formula, functional, remark, vibrational entropy S_vib at room temperature [k_B per atom], phonon zero-point energy [meV atom⁻¹]
Si0.76Al0.24O1.414N0.31 glass, r2SCAN+rVV10, a learned potential made the glass, 1.58, 103
Si76N24 glass (2.463 g/cm3), r2SCAN+rVV10, a learned potential made the glass, 1.96, 78.2
66.7SiO2·13B2O3·20.3TiO2 glass, r2SCAN+rVV10, a learned potential made the glass, 1.79, 105
B68N32 glass (3.021 g/cm3), r2SCAN+rVV10, a learned potential made the glass, 0.657, 141
"Si70N30 glass (at.%, 2.607 g/cm3)", r2SCAN+rVV10, a learned potential made the glass, 1.83, 83.6
amorphous Fe38Co27B24Sc11, DFT-r2SCAN, a learned potential made the glass, 2.95, 50.6
91.3GeO2·8.7Al2O3 glass, r2SCAN+rVV10, a learned potential made the glass, 2.26, 80.4
amorphous Co40Fe40Hf20, DFT-r2SCAN, a learned potential made the glass; some cells are partly ordered, 3.92, 33.0